Calculated properties

compound & space group & theory & result \\
\hline
C16H20Fe4MoN4O20 & I-42m, tetragonal & r2SCAN+rVV10 & average Bader volume per N atom 10.4 Å3; average Bader volume per H atom 5.2 Å3; average Bader volume per Fe atom 8.6 Å3; average Bader volume per Mo atom 11.7 Å3; average Bader volume per C atom 6.7 Å3; average Bader volume per O atom 15.8 Å3 \\
Sc4Hf3ZrN8 & R-3m, rhombohedral & r2SCAN meta-GGA & average Bader volume per Sc atom 8.9 Å3; average Bader volume per Hf atom 10.8 Å3; average Bader volume per Zr atom 11.1 Å3; average Bader volume per N atom 13.1 Å3 \\